We ran DFT (r2SCAN) on monoclinic KAgZrSeS2 (#11) (at 300 K) and found that its Λ_median of heat-carrying phonons is 24 nm, its median speed of heat-carrying phonons is 2.1 km s⁻¹ and its median phonon scattering time for heat-carrying modes is 12 ps.
We ran r2SCAN shifted to the HSE06 gap + spin-orbit coupling on rhombohedral Rb8I4Br3Cl (#166) and found that its refractive index at 589 nm (E ⊥ c) is 1.68 and its refractive index nc at 589 nm is 1.69.
When tetragonal Fe3Ge (#139) is calculated with DFT (r2SCAN), the g(EF) is 0.57 per eV per atom.
We ran r2SCAN+rVV10 on tetragonal CuInSnSe4 (#82) and found that its upper limit of the phonon spectrum is 238 cm-1, its highest longitudinal-optic mode frequency at the Brillouin zone centre is 238 cm-1, its centroid of the phonon DOS is 137 cm-1, its Debye temperature from the mean lattice vibrational frequency is 264 K, its largest gap in the vibrational density of states (VDOS) is 16 cm-1 and its E_ZPE is 25.6 meV per atom.